Calculated properties

When SnGe8C (#8) is calculated with DFT (PBEsol), the cell volume is 425.9 Å³, the number of formula units Z is 2 and the volume per atom is 21.29 Å³.
When IrCrHf2 (#123) is calculated with DFT (r2SCAN), the unit cell volume is 67.88 Å³ and the number of formula units Z is 1.
When ZnSnPb2Se4 (#6) is calculated with DFT (r2SCAN), the unit cell volume (8 atoms) is 251.2 Å³.
When VTiCSi (#164) is calculated with optB88-vdW, the volume of the unit cell (8 atoms) is 97.66 Å³.